Simulation summary

With r²SCAN+U, we obtain for MnNpO<sub>6</sub>Pa (C2/c, monoclinic) a mean electron effective mass of 12.00 m_e.
Calculations on B<sub>2</sub>BaO<sub>6</sub>Rh (R-3, rhombohedral) with DFT (r2SCAN) yield a mean electron effective mass of 2.80 m_e.
Calculations on AsO<sub>4</sub>Sc (Cmmm, orthorhombic) with DFT (PBEsol) yield a mean electron effective mass of 0.34 m_e.
Calculations on Mg<sub>2</sub>O<sub>4</sub>Sn (Pbam, orthorhombic) with DFT (r2SCAN) yield a mean electron effective mass of 0.34 m_e.
Calculations on lithium gold lead telluride (LiAuPbTe2) (P2/c) with N12 yield a mean electron effective mass of 0.39 m_e.
Calculations on S<sub>3</sub>Y<sub>2</sub> (Ia-3, cubic) with r²SCAN+rVV10 yield a mean electron effective mass of 0.61 m_e.
Calculations on Ce<sub>3</sub>K<sub>3</sub>NpS<sub>8</sub> (R-3m, rhombohedral) with r²SCAN+rVV10 yield a mean electron effective mass of 7.80 m_e.
With hybrid DFT (HSE06), we obtain for NO<sub>3</sub>Sr<sub>2</sub>Ta (Immm, orthorhombic) (under an applied pressure of 6 GPa) (remark: doubtful) a mean electron effective mass of 0.27 m_e.
With r²SCAN+rVV10, we obtain for Ca3SnBr8 (R-3m) a mean electron effective mass of 0.85 m_e.
Calculations on F<sub>8</sub>K<sub>2</sub>Zn<sub>3</sub> (C2/m, monoclinic) with DFT (r2SCAN) yield a mean electron effective mass of 0.57 m_e.
With rev-vdW-DF2, we obtain for Pb5SSe2Te2 (I4mm) a mean electron effective mass of 0.30 m_e.
Calculations on Mg<sub>2</sub>N<sub>4</sub>ScU (P2/m, monoclinic) with DFT (r2SCAN) yield a mean electron effective mass of 7.80 m_e.
Calculations on Br<sub>2</sub>ILi<sub>3</sub> (Imm2, orthorhombic) with r²SCAN+rVV10 yield a mean electron effective mass of 0.40 m_e.
Calculations on K2NaIrF6 (I4/m) with DFT (r2SCAN) yield a mean electron effective mass of 2.30 m_e.
With DFT (LDA), we obtain for BaTiN2 (P4/nmm) (remark: doubtful) a mean electron effective mass of 0.23 m_e.
Calculations on O<sub>9</sub>Sc<sub>2</sub>Sr<sub>3</sub>Te (P-3m1, trigonal) with DFT (r2SCAN) yield a mean electron effective mass of 1.10 m_e.
With DFT (r2SCAN), we obtain for AgAsNa<sub>2</sub>O<sub>4</sub> (Pmn2<sub>1</sub>, orthorhombic) a mean electron effective mass of 0.42 m_e.
With r²SCAN+U, we obtain for C<sub>2</sub>Cs<sub>2</sub>FeO<sub>6</sub> (C2/m, monoclinic) a mean electron effective mass of 7.50 m_e.
Calculations on In2GaAlSbAs2P (Cm) with DFT (r2SCAN) yield a mean electron effective mass of 0.05 m_e.
Calculations on ordered WTe<sub>0.75</sub>Se<sub>1.25</sub> (Cm, monoclinic) with DFT (PBEsol) (remark: doubtful) yield a mean electron effective mass of 0.47 m_e.
Calculations on AgTaO3 (C2/m) (at 6 GPa) with DFT (r2SCAN) yield a mean electron effective mass of 0.52 m_e.
Calculations on a sheet of ordered GaSe<sub>0.5</sub>S<sub>0.5</sub> (R3m, rhombohedral) (2-layer stack) with r²SCAN+D3(BJ) yield a mean electron effective mass of 0.43 m_e.
With DFT (r2SCAN), we obtain for Cr<sub>2</sub>S<sub>8</sub>TlV<sub>3</sub> (Cm, monoclinic) a mean electron effective mass of 15.00 m_e.
With DFT (r2SCAN), we obtain for Be<sub>2</sub>P<sub>3</sub>SbSi<sub>2</sub> (C2, monoclinic) a mean electron effective mass of 0.29 m_e.
With DFT (PBEsol), we obtain for LaSnO2Br (Cm) (remark: doubtful) a mean electron effective mass of 1.44 m_e.
Calculations on Y2Ni2O7 (Fd-3m) with r²SCAN+U yield a mean electron effective mass of 1.00 m_e.
Calculations on ClF<sub>6</sub>K<sub>2</sub>Sb (P1, triclinic) with DFT (r2SCAN) yield a mean electron effective mass of 1.00 m_e.
Calculations on O<sub>8</sub>ScTa<sub>2</sub>Y (P2, monoclinic) with hybrid DFT (HSE06) (remark: doubtful) yield a mean electron effective mass of 1.78 m_e.
Calculations on SiN2 (Pa-3) (-1.2% biaxial strain in the (001) plane) with DFT (LDA) (remark: doubtful) yield a mean electron effective mass of 0.56 m_e.
With DFT (r2SCAN), we obtain for AuBi3O6 (P2/m) a mean electron effective mass of 1.07 m_e.
Calculations on TiP2S6 (P42/m) with DFT (r2SCAN) yield a mean electron effective mass of 1.90 m_e.
With DFT (r2SCAN), we obtain for K<sub>5</sub>O<sub>5</sub>Ta (C2/c, monoclinic) a mean electron effective mass of 0.58 m_e.